Simulation summary

According to BEEF-vdW, tetragonal Ca6SiGeO2 (P4/mmm) has a cell volume V (10 atoms) of 214.0 Å³ and a volume per atom of 21.40 Å³.
According to GGA-PBEsol, monoclinic Pb4HgTe5 (C2/m) has a volume of the conventional unit cell (20 atoms) of 643.4 Å³.
At the r²SCAN level, orthorhombic MoFe2Ge (Ama2) shows a volume of the unit cell of 216.4 Å³ and a number of formula units Z of 4.
According to r²SCAN, LiRh2O4 (P2/m) has a unit cell volume of 76.02 Å³, a number of formula units Z of 1 and a volume per atom of 10.86 Å³.
According to r²SCAN+rVV10, monoclinic CaSbS2Br (C2/m) has a volume of the unit cell of 531.6 Å³ and a number of formula units Z of 4.
According to GGA-PBEsol, Ga4NPAs2 (Amm2) has a unit cell volume of 302.3 Å³ and a number of formula units Z of 2.
At the r²SCAN level, monoclinic GaAl4InP3Sb3 (Pm) shows a volume of the unit cell of 304.8 Å³ and a number of atoms in the cell of 12.
At the r²SCAN level, trigonal CaAl2Si2 (P-3m1) shows a conventional cell volume (5 atoms) of 105.4 Å³.
According to optB86b-vdW, TaCo2 (Fd-3m) has a cell volume V of 297.2 Å³ and a number of atoms in the cell of 24.
According to CHGNet 0.3.0 (machine-learned potential), rhombohedral PdPt2Si4 (R-3m) has a conventional cell volume (hexagonal axes, 21 atoms) of 333.6 Å³.
At the PET-MAD-S 1.6+D3(BJ) (machine-learned potential) level, rhombohedral Mg3ZnO4 (R-3m) shows a unit cell volume (hexagonal axes) of 222.6 Å³ and a number of formula units Z of 3.
At the r²SCAN+rVV10 level, orthorhombic NaSr2Sn3 (Cmcm) shows a cell volume (Z = 4) of 798.2 Å³.
At the r²SCAN level, orthorhombic BaMgLa2O5 (Immm) shows a unit cell volume (18 atoms) of 280.3 Å³ and a volume per atom of 15.57 Å³.
At the r²SCAN level, ScFe2Ge2 (Pbcm) shows a cell volume of 289.8 Å³ and a number of atoms in the cell of 20.
At the PET-OMat-S (machine-learned potential) level, orthorhombic Re3Fe3Ga2 (Pmmm) shows a unit cell volume (Z = 1) of 108.8 Å³.
At the r²SCAN level, tetragonal YMg4Ni2 (P42/mnm) shows a unit-cell volume of 267.7 Å³, a number of atoms in the cell of 14 and a volume per atom of 19.12 Å³.
According to r²SCAN+rVV10, tetragonal BaCuF4 (I4/mcm) has a cell volume V of 385.9 Å³ and a number of atoms in the cell of 24.
According to revPBE, orthorhombic CuZnO2 (Ima2) (remark: doubtful) has a unit cell volume of 396.5 Å³ and a number of atoms in the cell of 32.
At the r²SCAN level, MgNbB4 (Immm) shows a unit-cell volume (Z = 2) of 111.1 Å³.
According to r²SCAN, VMnBe4 (P-3m1) has a volume of the conventional unit cell (Z = 2) of 115.1 Å³.
According to GGA-PBEsol, NiO2 (I4/m) has a unit cell volume (Z = 8) of 249.4 Å³ and a volume per atom of 10.39 Å³.
At the GGA-PBE level, cubic Y4Pt7Al6 (Im-3m) shows a cell volume of 619.1 Å³ and a number of formula units Z of 2.
According to r²SCAN, hexagonal ScAgIn (P-62m) has a unit-cell volume of 191.7 Å³ and a number of atoms in the cell of 9.
According to GGA-PBEsol, bismuthinite (Bi2S3) (Pnma) has a cell volume V of 486.0 Å³, a number of atoms in the cell of 20 and a volume per atom of 24.30 Å³.